At the r2SCAN+U+rVV10 level, Ba₄ZnScOsMoO₁₂ (space group P6₃mc, hexagonal) shows a net moment of 0.00 μB/atom. At the LAK level, cubic mercuric telluride (space group F4̄3m, cubic) shows a TO phonon at Γ of 83.3 cm⁻¹. In experiments on HgTe (F-43m), the zone-centre TO phonon is 116 cm⁻¹ (zincblende, 300 K). According to r²SCAN, TaNbIr₂ (space group P4/mmm, tetragonal) has a colour CIELAB (L*) of 78, a colour CIELAB (a*) of -3, a colour CIELAB (b*) of -6 and a colour CIELAB (C*) of 6. According to r2SCAN+rVV10, C₁₈H₁₅Cl₃CoN₂ (space group P1̄, triclinic) has a mean Bader basin volume (N) of 12.8 Å³, a mean Bader basin volume (H) of 5.7 Å³, a mean Bader basin volume (Co) of 12.1 Å³, a mean Bader basin volume (C) of 10.5 Å³ and a mean Bader basin volume (Cl) of 32.7 Å³. According to r²SCAN, Y2ZnSe (space group Cmcm) has a mean Bader basin volume (Y) of 17.4 Å³, a mean Bader basin volume (Zn) of 28.9 Å³ and a mean Bader basin volume (Se) of 31.7 Å³. At the r²SCAN level, recoil-free γ-ray resonance absorption by ruthenium-99 in ScRuH₃ (space group Cmc2₁, orthorhombic) shows an isomer shift against Ru metal (Ru) of -0.31 mm/s, a quadrupole coupling (Ru) of 0.93 mm/s, a field gradient Vzz (Ru) of 12.0 ×10²¹ V/m² and a field gradient's asymmetry (Ru) of 0.40. At the r²SCAN level, YMn₄B₄ (space group P2/c, monoclinic) shows a shear modulus of 122 GPa, a Young's modulus of 291 GPa, a Poisson ratio of 0.19, a density of 5.90 g/cm³, a hydrostatic bulk modulus of 157 GPa and a universal anisotropy index of 0.45. According to r2SCAN, harmonic, Ca2BiVO6 (space group Cmc21) has a lowest optical phonon at Γ (negative if imaginary) by r2SCAN of 71 cm⁻¹, a highest phonon at Γ without the LO shift by r2SCAN of 859 cm⁻¹, a lowest phonon among the waves that double the cell (negative if imaginary) by r2SCAN of 30 cm⁻¹, a most imaginary phonon (negative, or 0 if there is none) by r2SCAN of 0 cm⁻¹, a top of the phonon spectrum by r2SCAN of 876 cm⁻¹ and a mean phonon frequency by r2SCAN of 339 cm⁻¹. According to r²SCAN, Ti₆Mn₅Co (space group Immm, orthorhombic) has a bulk modulus of 95 GPa. At the PBEsol level, Ni₂In₂Ge (space group P3̄m1, trigonal) shows a lowest optical phonon at the zone centre (negative if imaginary) of 106.6 cm⁻¹, a resistivity from phonons at 300 K (in the basal plane) of 9.993 μΩ cm, a resistivity from phonons at 300 K (along c) of 26.64 μΩ cm, an electron-phonon coupling constant λ of 0.229 and an electrons' mean free path at 300 K of 13.29 nm. According to PBEsol, YPd₂In₃ (space group P6/mmm, hexagonal) has a density of states within about 0.2 eV of the Fermi level of 0.414 states/eV per atom, a shear modulus (Hill average) of 45.44 GPa, a Young's modulus (Hill average) of 118.7 GPa, an elastic constant C11 of 141.7 GPa, an elastic constant C12 of 65.83 GPa and an elastic constant C13 of 81.05 GPa. At the r²SCAN level, Ta₂NbC₃ (space group Immm, orthorhombic) shows a field gradient Vzz (Ta) of 1.61 ×10²¹ V/m², a field gradient's asymmetry (Ta) of 0.12, a quadrupole coupling size (Ta) of 123 MHz, a highest NQR line (Ta) of 26.3 MHz, a field gradient Vzz (Nb) of -1.49 ×10²¹ V/m² and a field gradient's asymmetry (Nb) of 0.14.